BaAgScSeS₂ (#63) by r2SCAN → energy above the ground-state hull 94 meV/atom, atomisation energy per atom 4.59 eV/atom, D_calc 4.99 g/cm3
Hg₂Zn₃Te₅ (#119) by r2SCAN → unit-cell parameter a 4.437 Å, unit-cell edge length c 31.73 Å, D_calc 6.570 g/cm3, ⟨dNN⟩ 2.710 Å, shortest center-to-vertex distance in the Te coordination polyhedron 2.659 Å, maximum first-shell Te–neighbour separation r_max 2.826 Å
V3AlC (Cmcm) by r2SCAN → percentage change in lattice constant a for a volume change of 1% 0.28, axial strain εb (%) at a volume strain of 1% 0.40, axial strain εc (%) at a volume strain of 1% 0.32
LiPdPb (P63/mmc) by r2SCAN → ε2 at 3 eV excluding the intraband (Drude) term 6.8, ε2 at 5 eV excluding the intraband (Drude) term 5.6